DFT results

C<sub>2</sub>H<sub>3</sub>N<sub>3</sub>O<sub>4</sub>SZn (P-1) was studied in r2SCAN+rVV10 shifted to the HSE06 gap, where its long-wavelength refractive index equals 1.65, its high-frequency dielectric constant equals 2.74, its real refractive index (589 nm) equals 1.67, its birefringence in the long-wavelength limit equals 0.123, its Δn at 589 nm equals 0.129 and its Abbe no. equals 59. Cs3Ti2Br9 (Cmc21) was studied in r2SCAN+U+rVV10 shifted to the HSE06 gap, where its theoretical onset energy in excess of the band gap E<sub>g</sub> equals 0.17 eV, its E<sub>onset</sub> (direct absorption, α = 10/μm) equals 3.84 eV, its α at 589 nm (direct transitions only) equals 0.00 per μm and its limiting efficiency of a 0.5-micrometre-thick solar cell based on the direct absorption spectrum equals 7.7 %.